HSE06 gives CdNbCu₄ (F-43m) a cell volume V of 337.1 Å³ and a number of formula units Z of 4.

HSE06 predicts that VRh₇ (Fm-3m) has a cell volume V of 427.3 Å³ and a number of atoms in the cell of 32.

r2SCAN predicts that Mg3Co2H12 (P-4m2) has a cell volume V (17 atoms) of 126.7 Å³.

r2SCAN+rVV10 gives Bi₂RhS₄Cl (C2/m) a cell volume V (16 atoms) of 354.4 Å³.

r2SCAN predicts that Ca₂AuSi₃ (Fmmm) has a cell volume V (48 atoms) of 1019 Å³.

HSE06 predicts that MgLaNi₂Sb₂ (P-3m1) has a cell volume V (6 atoms) of 120.2 Å³ and a volume per atom of 20.03 Å³.

r2SCAN predicts that ThZrN₂ (R-3m) has a cell volume V (hexagonal axes) of 172.0 Å³ and a number of atoms in the cell of 12.

MACE-MPA-0 (machine-learned potential) gives PtSi₂ (Fm-3m) a cell volume V of 197.1 Å³, a number of atoms in the cell of 12 and a volume per atom of 16.42 Å³.

r2SCAN gives LuTiN₂ (R-3m) a cell volume V (hexagonal axes, 12 atoms) of 134.5 Å³ and a volume per atom of 11.21 Å³.

r2SCAN gives Ba₂CdAs₂ (Cmc2₁) a cell volume V (20 atoms) of 657.8 Å³ and a volume per atom of 32.89 Å³.

r2SCAN gives KBO₂ (potassium metaborate) (R-3c) a cell volume V (hexagonal axes) of 1020 Å³ and a number of atoms in the cell of 72.

r2SCAN+rVV10 predicts that KTi₇C₂₆S₁₄ (P3) has a cell volume V of 771.8 Å³ and a number of atoms in the cell of 48.

PBEsol gives CuAsSe (P2₁/m) a cell volume V (Z = 2) of 104.5 Å³.

PBE+D3(BJ) gives BiSb₃Se₂Te₄ (Cm) a cell volume V of 603.1 Å³ and a number of atoms in the cell of 20.

revTPSS predicts that P-phase sodium niobate (Pbcm) has a cell volume V of 482.0 Å³, a number of formula units Z of 8 and a volume per atom of 12.05 Å³.

HSE06 gives WRu2Ga (P4/mmm) a cell volume V of 55.67 Å³ and a number of atoms in the cell of 4.

PBE gives Cs₃AuTe (P4/nmm) a cell volume V of 535.6 Å³ and a number of atoms in the cell of 10.

r2SCAN+rVV10 gives ErOBr (R-3m) a cell volume V (hexagonal axes, 18 atoms) of 360.4 Å³.

PBEsol predicts that NaHS (sodium hydrosulfide) (Cmcm) has a cell volume V of 196.9 Å³ and a number of formula units Z of 4.

r2SCAN+rVV10 predicts that Cu2O(SeO4) (C2/m) has a cell volume V of 396.5 Å³ and a number of atoms in the cell of 32.

AM05 gives wurtz-stannite copper zinc silicon sulfide a cell volume V (16 atoms) of 283.5 Å³.

r2SCAN gives MgSc₄HfN₆ (C2/m) a cell volume V of 271.2 Å³, a number of formula units Z of 2 and a volume per atom of 11.30 Å³.

MACE-MPA-0 (machine-learned potential) gives Mg₂SnGeAs₄ (I-4) a cell volume V of 432.7 Å³ and a number of atoms in the cell of 16.

HSE06 predicts that K₃NbO₂S₂ (Fmm2) has a cell volume V (Z = 4) of 889.8 Å³ and a volume per atom of 27.81 Å³.

MACE-MPA-0 (machine-learned potential) gives Sc₄Pd₄SnPb (P4/mnc) a cell volume V (20 atoms) of 393.2 Å³.

BEEF-vdW gives Ba3P2 (P-3m1) a cell volume V of 182.0 Å³, a number of atoms in the cell of 5 and a volume per atom of 36.40 Å³.

rMS-RPBEl predicts that Ga₃AlPN₂As (Pm) has a cell volume V (8 atoms) of 127.8 Å³.

r2SCAN predicts that Cu₃Si₃B₂ (P-1) has a cell volume V (Z = 6) of 612.0 Å³ and a volume per atom of 12.75 Å³.

PET-OMAD-S (machine-learned potential) predicts that SnGe₂N₄ (Imma) has a cell volume V (Z = 4) of 308.8 Å³.

PET-OMat-S (machine-learned potential) gives GeSi₂O₆ (C2) a cell volume V (Z = 2) of 245.4 Å³.

PBE gives Ta2GaAg5 (P-4m2) a cell volume V of 138.8 Å³ and a number of atoms in the cell of 8.

r2SCAN predicts that Sc2Hf2O7 (C2/m) has a cell volume V (Z = 2) of 318.8 Å³.